Calculations on AlSb (aluminum antimonide) [P4_2/mnm, tetragonal] with HSE06 + SOC yield a S_undoped(600 K) of -363 μV/K and a S_undoped(900 K) of -270 μV/K.
With r2SCAN + SOC, we obtain for HgZnTe2 [Pmn21] (remark: The undoped crystal's own electrons and holes change the coefficient by 10 μV/K or more up to 10¹⁸ per cm³ at 600 K and up to 10¹⁹ at 900 K, and the second set's often at heavier doping and lower temperature too. Those values, of which some even have their sign reversed, hang on the gap, and on giving electrons and holes the same relaxation time. r2SCAN usually makes a gap too narrow. HSE06 gives these bands a gap of 0.69 eV) a S_undoped(300 K) of -408 μV/K, a S_undoped(600 K) of -211 μV/K and a S_undoped(900 K) of -144 μV/K.
With r2SCAN + SOC, we obtain for black As (remark: The undoped crystal's own electrons and holes change the coefficient by 10 μV/K or more up to 10¹⁹ per cm³ at 300 K, up to 10¹⁹ at 600 K and up to 10²⁰ at 900 K, and the second set's often at heavier doping and lower temperature too. Those values, of which some even have their sign reversed, hang on the gap, and on giving electrons and holes the same relaxation time. r2SCAN usually makes a gap too narrow. HSE06 gives these bands a gap of 0.28 eV) a S_undoped(300 K) of -44 μV/K, a S_undoped(600 K) of -53 μV/K and a S_undoped(900 K) of -57 μV/K.
With HSE06 + SOC, we obtain for NbNiTe5 (niobium nickel telluride) [Cmcm, orthorhombic] a S_undoped(300 K) of 1 μV/K, a S_undoped(600 K) of 1 μV/K and a S_undoped(900 K) of 0 μV/K.
With HSE06 + SOC, we obtain for YRh3Si2 (yttrium rhodium silicide) [P6/mmm, hexagonal] a Sa (undoped, 300 K) of -10 μV/K, a Sa (undoped, 600 K) of -16 μV/K, a Sa (undoped, 900 K) of -21 μV/K, an intrinsic Seebeck coefficient along the c axis at 300 K of -1 μV/K, an intrinsic Seebeck coefficient along the c axis at 600 K of -2 μV/K and an intrinsic Seebeck coefficient along the c axis at 900 K of -2 μV/K.
Calculations on TaIrSi [Pnma] with r2SCAN + SOC (remark: The undoped crystal's own electrons and holes change the coefficient by 10 μV/K or more up to 10²¹ per cm³ at 300 K, up to 10²¹ at 600 K and up to 10²¹ at 900 K, and the second set's often at heavier doping and lower temperature too. Those values, of which some even have their sign reversed, hang on the overlap, and on giving electrons and holes the same relaxation time. HSE06 gives these bands no gap) yield an intrinsic Seebeck coefficient along the c axis at 300 K of 6 μV/K, an intrinsic Seebeck coefficient along the c axis at 600 K of 7 μV/K and an intrinsic Seebeck coefficient along the c axis at 900 K of 5 μV/K.
With HSE06 + SOC, we obtain for BaAsF [Cmcm] a S_undoped(300 K) of -1 μV/K, a S_undoped(600 K) of 0 μV/K and a S_undoped(900 K) of 0 μV/K.
With r2SCAN + SOC, we obtain for Cs2LiVS4 [Fddd] a thermopower S (undoped, b direction, 900 K) of 150 μV/K.
Calculations on Ga2SiS [I-42d, tetragonal] with r2SCAN + SOC yield a S_undoped(900 K) of -360 μV/K.
With r2SCAN + SOC, we obtain for Sr2Bi2O2S3 [C2/m, monoclinic] an intrinsic S(900 K) along the σ_max axis of -328 μV/K, a thermopower S at 900 K (undoped, direction of second-highest electrical conductivity) of 781 μV/K and an intrinsic S at T = 900 K along the principal axis with the smallest σ of 794 μV/K.
With HSE06 + SOC, we obtain for YAgSeS [P2_1, monoclinic] an intrinsic S(900 K) along the σ_max axis of -350 μV/K and a thermopower S at 900 K (undoped, direction of second-highest electrical conductivity) of 202 μV/K.
Calculations on Ag2HgGeTe2S2 [Fmm2, orthorhombic] with r2SCAN + SOC (remark: The undoped crystal's own electrons and holes change the coefficient by 10 μV/K or more up to 10¹⁹ per cm³ at 300 K, up to 10²⁰ at 600 K and up to 10²⁰ at 900 K, and the second set's often at heavier doping and lower temperature too. Those values, of which some even have their sign reversed, hang on the overlap, and on giving electrons and holes the same relaxation time. r2SCAN can close a real gap. HSE06 gives these bands a gap of 0.43 eV) yield a Sa (undoped, 300 K) of 64 μV/K, a Sa (undoped, 600 K) of 85 μV/K, a Sa (undoped, 900 K) of 77 μV/K, a thermopower S (undoped, b direction, 300 K) of -85 μV/K, a thermopower S (undoped, b direction, 600 K) of -131 μV/K and a thermopower S (undoped, b direction, 900 K) of -158 μV/K.
Calculations on half-Heusler TaRuSb with HSE06 + SOC yield a S_undoped(600 K) of -374 μV/K and a S_undoped(900 K) of -222 μV/K.
Calculations on ErHCl [R-3m, rhombohedral] with r2SCAN + SOC (remark: The undoped crystal's own electrons and holes change the coefficient by 10 μV/K or more up to 10²⁰ per cm³ at 300 K, up to 10²⁰ at 600 K and up to 10²¹ at 900 K, and the second set's often at heavier doping and lower temperature too. Those values, of which some even have their sign reversed, hang on the overlap, and on giving electrons and holes the same relaxation time. r2SCAN can close a real gap. In the DFT code and without spin-orbit coupling, HSE06 gives these bands no gap) yield a Sa (undoped, 300 K) of -23 μV/K, a Sa (undoped, 600 K) of -32 μV/K, a Sa (undoped, 900 K) of -35 μV/K, an intrinsic Seebeck coefficient along the c axis at 300 K of -39 μV/K, an intrinsic Seebeck coefficient along the c axis at 600 K of -76 μV/K and an intrinsic Seebeck coefficient along the c axis at 900 K of -98 μV/K.
Calculations on Y2GeTaN5 [Cmc2_1, orthorhombic] with r2SCAN + SOC (remark: The undoped crystal's own electrons and holes change the coefficient by 10 μV/K or more up to 10¹⁸ per cm³ at 600 K and up to 10¹⁹ at 900 K, and the second set's often at heavier doping and lower temperature too. Those values, of which some even have their sign reversed, hang on the gap, and on giving electrons and holes the same relaxation time. r2SCAN usually makes a gap too narrow. HSE06 gives these bands a gap of 1.14 eV) yield a S_undoped(300 K) of -397 μV/K, a S_undoped(600 K) of -243 μV/K and a S_undoped(900 K) of -203 μV/K.
Calculations on Ge2TeSe [R-3m] with r2SCAN + SOC (remark: The undoped crystal's own electrons and holes change the coefficient by 10 μV/K or more up to 10¹⁸ per cm³ at 600 K and up to 10¹⁹ at 900 K, and the second set's often at heavier doping and lower temperature too. Those values hang on the gap, and on giving electrons and holes the same relaxation time. r2SCAN usually makes a gap too narrow. HSE06 gives these bands a gap of 0.44 eV) yield a S_undoped(300 K) of 188 μV/K, a S_undoped(600 K) of 92 μV/K and a S_undoped(900 K) of 45 μV/K.
With r2SCAN + SOC, we obtain for InGaAlSb3 (indium gallium aluminum antimonide) [Imm2, orthorhombic] (remark: The undoped crystal's own electrons and holes change the coefficient by 10 μV/K or more up to 10¹⁸ per cm³ at 600 K and up to 10¹⁹ at 900 K, and the second set's often at heavier doping and lower temperature too. Those values, of which some even have their sign reversed, hang on the gap, and on giving electrons and holes the same relaxation time. r2SCAN usually makes a gap too narrow. HSE06 gives these bands a gap of 0.72 eV) a S_undoped(300 K) of -521 μV/K, a S_undoped(600 K) of -278 μV/K and a S_undoped(900 K) of -206 μV/K.
With HSE06 + SOC, we obtain for MgBeSn2As4 (magnesium beryllium tin arsenide) [I-4, tetragonal] a Sa (undoped, 600 K) of -486 μV/K, a Sa (undoped, 900 K) of -312 μV/K and an intrinsic Seebeck coefficient along the c axis at 900 K of 2 μV/K.
Calculations on CaIn2As2 (calcium indium arsenide) [R-3m, rhombohedral] with r2SCAN + SOC (remark: The undoped crystal's own electrons and holes change the coefficient by 10 μV/K or more up to 10¹⁸ per cm³ at 600 K and up to 10¹⁹ at 900 K, and the second set's often at heavier doping and lower temperature too. Those values hang on the gap, and on giving electrons and holes the same relaxation time. r2SCAN usually makes a gap too narrow. HSE06 gives these bands a gap of 0.44 eV) yield a Sa (undoped, 300 K) of -452 μV/K, a Sa (undoped, 600 K) of -270 μV/K, a Sa (undoped, 900 K) of -200 μV/K and an intrinsic Seebeck coefficient along the c axis at 900 K of 86 μV/K.
With r2SCAN + SOC, we obtain for ZrGeTeSe3 [Cmc2_1, orthorhombic] (remark: The undoped crystal's own electrons and holes change the coefficient by 10 μV/K or more up to 10¹⁸ per cm³ at 600 K and up to 10¹⁹ at 900 K, and the second set's often at heavier doping and lower temperature too. Those values hang on the gap, and on giving electrons and holes the same relaxation time. r2SCAN usually makes a gap too narrow. HSE06 gives these bands a gap of 0.86 eV) a S_undoped(300 K) of 15 μV/K, a S_undoped(600 K) of 5 μV/K and a S_undoped(900 K) of 9 μV/K.
Calculations on Ag2Se (silver selenide) [Pnma, orthorhombic] with r2SCAN + SOC (remark: The undoped crystal's own electrons and holes change the coefficient by 10 μV/K or more up to 10¹⁹ per cm³ at 300 K, up to 10²⁰ at 600 K and up to 10²⁰ at 900 K, and the second set's often at heavier doping and lower temperature too. Those values hang on the gap, and on giving electrons and holes the same relaxation time. r2SCAN usually makes a gap too narrow. HSE06 gives these bands a gap of 0.28 eV) yield a Sa (undoped, 300 K) of -132 μV/K, a Sa (undoped, 600 K) of -87 μV/K, a Sa (undoped, 900 K) of -71 μV/K, a thermopower S (undoped, b direction, 300 K) of 126 μV/K, a thermopower S (undoped, b direction, 600 K) of 75 μV/K and a thermopower S (undoped, b direction, 900 K) of 50 μV/K.
With HSE06 + SOC, we obtain for LiNbO3-type PbZnO3 [R3c, rhombohedral] a Sa (undoped, 900 K) of -564 μV/K and an intrinsic Seebeck coefficient along the c axis at 900 K of -576 μV/K.
With HSE06 + SOC, we obtain for La2HfN2Se2 [I4/mmm, tetragonal] a S_undoped(900 K) of -186 μV/K.
Calculations on beta-PtO2 [Pnnm, orthorhombic] with r2SCAN + SOC (remark: The undoped crystal's own electrons and holes change the coefficient by 10 μV/K or more up to 10¹⁸ per cm³ at 600 K and up to 10²⁰ at 900 K, and the second set's often at heavier doping and lower temperature too. Those values, of which some even have their sign reversed, hang on the gap, and on giving electrons and holes the same relaxation time. r2SCAN usually makes a gap too narrow. HSE06 gives these bands a gap of 2.04 eV) yield a S_undoped(600 K) of 7 μV/K and a S_undoped(900 K) of -103 μV/K.